First-principles data

Ba4O10Ti3 (space group #42) was studied in DFT (r2SCAN), where its highest polar LO phonon frequency equals 675 cm⁻¹.